Calculated properties

| crystal | symmetry | theory | conventional cell volume (hexagonal axes) [Å³] | number of atoms in the cell | volume per atom [Å³] |
|---|---|---|---|---|---|
| CdTiO3 | R3c | SevenNet-0+D3(BJ) (machine-learned potential) | 344.7 | 30 | 11.49 |